## PtZr2S3Se3 (space group P3m1)
rVV10 results
cell volume: 209.7 Å³
number of atoms in the cell: 9

## Ba2Sr2As2O (space group I4/mmm)
DFT-r2SCAN results
cell volume: 416.8 Å³
number of atoms in the cell: 14

## sulfur (S) (space group P3121)
DFT (LDA) results
remark: doubtful: it relaxed to a cell whose proportions differ from the given one's by over 8%
cell volume: 62.71 Å³
number of atoms in the cell: 3

## VMo2Mn (space group F-43m)
AM05 results
cell volume: 214.8 Å³
number of formula units Z: 4

## KZrF5·H2O (space group P21/c)
DFT-r2SCAN results
cell volume (80 atoms): 1000 Å³

## LiCrO2 (space group C2/m)
MACE-MPA-0 (machine-learned potential) results
remark: doubtful
cell volume (8 atoms): 74.04 Å³

## GdPdSn (space group Pnma)
DFT-PBE results
cell volume: 274.4 Å³
number of atoms in the cell: 12
volume per atom: 22.87 Å³

## Sc4NO3 (space group Pm-3m)
vdW-DF-C09 results
cell volume (8 atoms): 87.08 Å³

## γ-iron disilicide
DFT-r2SCAN results
cell volume: 154.9 Å³
number of atoms in the cell: 12

## HfB4O8 (space group C2/c)
DFT-HSE06 results
cell volume (52 atoms): 419.6 Å³
volume per atom: 8.070 Å³

## Rh3Be2 (space group I4/mmm)
DFT-r2SCAN results
cell volume (Z = 2): 112.3 Å³

## Zn2SSe (space group R3m)
DFT-PBE results
cell volume (hexagonal axes, 12 atoms): 262.3 Å³